First-principles data

C₃₀H₃₀N₈O₆ in P1̄, #2 by r²SCAN+rVV10 -> electron mass 9° off the a-axis 5.0 mₑ, b-axis electron effective mass 9.4 mₑ
Al4SiC4 in P63mc by r2SCAN -> mean onsite force constant of the aluminum atoms 274 N/m, mean onsite force constant of the silicon atoms 322 N/m, mean onsite force constant of the carbon atoms 318 N/m
kesterite-type copper zinc tin sulphide, Zn_Sn, growth conditions giving the lowest defect formation energy by r²SCAN with HSE06 band edges -> formation energy at the VBM for charge state 0 2.23 eV, formation energy at the VBM for charge state -1 2.29 eV, formation energy at the VBM for charge state -2 2.72 eV
Ca2PdSi in P21/m by r2SCAN -> elastic tensor component C46 0.3 GPa
YCu₂Te₃ in C2/m, #12 by r²SCAN+rVV10 -> density of states at the Fermi level with spin-orbit coupling 0.41 per eV per atom
(211) inverse perovskite Ti₃InN surface by r2SCAN -> γ_surf 2.03 J/m2
CoIr₂Pd₃ in R32, #155, in the CoNi₂Pd₃ lattice by PBEsol -> ⟨d_NN⟩ 2.588 angstrom, mean distance between the iridium site and the 12 closest atoms 2.626 angstrom
CuHg₂AlSe₄ in I4̄, #82, mobile electrons by HSE06+SOC -> maximum S²σ/τ at 300 K 1.2 ×10¹⁰ W/(m K² s), maximum S²σ/τ at 600 K 3.1 ×10¹⁰ W/(m K² s), maximum S²σ/τ at 900 K 5.7 ×10¹⁰ W/(m K² s)
Zr₃Ag₂Ga₄ in C2/m, #12 by r2SCAN -> Bader partial charge averaged over Zr sites 1.36 e, Bader partial charge averaged over Ag sites -0.90 e, Bader partial charge averaged over Ga sites -0.58 e
(011̄11) NiPtF₂ surface in R3̄m, #166, Pt termination above F by r²SCAN+rVV10 -> work function Φ 5.32 eV
La2Ni4Ga3Ge in P-4m2 by r2SCAN -> theoretical density 7.63 g/cm3
TiW(PO4)3 in R3c by r²SCAN+U shifted to the HSE06 gap -> calculated absorption onset relative to the band gap 0.32 eV, lowest photon energy with direct absorption coefficient α_dir ≥ 10 μm⁻¹ 3.65 eV, 589 nm absorption coefficient due to k-conserving transitions 2.0 per μm, maximum theoretical PV efficiency for a 0.5-micrometer-thick absorber (direct absorption only) 14.9 %
2H-copper aluminum dioxide, Te_Al, substitution level 1/8 by r2SCAN -> unit-cell parameter a 2.963 angstrom, c-axis length 11.27 angstrom, ⟨d_NN⟩ (dopant site, 6-fold coordination) 2.178 angstrom, ΔV/V (per-atom volumes) 8.168 %
Rh3InAl2 in P4/mmm by r2SCAN -> worst-axis ρ_0λ 17.9 ×10⁻¹⁶ Ω m²
NbIrSe4 in Cm by r²SCAN+rVV10 and r²SCAN -> electron Fröhlich coupling constant 0.267, polaron binding energy for electrons 6.2 meV, polaron-renormalized electron effective mass 0.65 mₑ, ⟨ħω_LO⟩ 23 meV
Eu₅Si₃H in I422, #97 by r2SCAN -> largest on-site spin moment (sphere-integrated) 6.85 μB, stabilization energy of the best altermagnetic state over the best competing magnetic state -13 meV per magnetic atom